Computed values

crystal	theory	remark	result
tetragonal SrGa4(112) on a monoclinic Al2O3(100) substrate	r2SCAN+rVV10	this method failed a lab check: work of separation	work of separation W_sep 0.43 J/m^2
monoclinic Ta6S(001) on a tetragonal CuAl2(211) substrate	r2SCAN+rVV10	-	work of separation W_sep 4.30 J/m^2; shortest interfacial contact distance 2.49 angstrom; contact potential difference V_CPD -0.55 eV
Os(0001) on a HfSiO4(100) substrate	r2SCAN+rVV10	this method failed a lab check: a work of adhesion's change between two substrates	work of separation W_sep 1.24 J/m^2; adhesion work (no more than twice the surface energy of the metal) 1.24 J/m^2; contact angle (CA) 131 °
Pa-3 MgTe2(100) on Pnma SrIn2O4(001)	r2SCAN+rVV10	-	work of separation W_sep 0.97 J/m^2; shortest interfacial contact distance 1.94 angstrom; interface dipole potential step ΔV 1.04 eV
triclinic In4Sn3O12(001) on a monoclinic Y2SiO5(11-1) substrate	r2SCAN+rVV10	-	work of separation W_sep 1.78 J/m^2; shortest interfacial contact distance 2.02 angstrom; interface dipole potential step ΔV 1.20 eV
tetragonal InGaSb2(100) [zincblende (110)] on an orthorhombic Bi2SiO5(110) substrate	r2SCAN+rVV10	-	work of separation W_sep 0.53 J/m^2; shortest interfacial contact distance 2.09 angstrom; interface dipole potential step ΔV 1.56 eV
Pm-3n Nb3Te(111) on Fd-3m LiGa(111)	r2SCAN+rVV10	-	work of separation W_sep 2.61 J/m^2; shortest interfacial contact distance 2.66 angstrom; contact potential difference V_CPD 0.466 eV
cubic YNiBi(110) on a cubic ThO2(110) substrate	r2SCAN+rVV10	-	work of separation W_sep 1.00 J/m^2; shortest interfacial contact distance 2.23 angstrom; interface dipole potential step ΔV 2.15 eV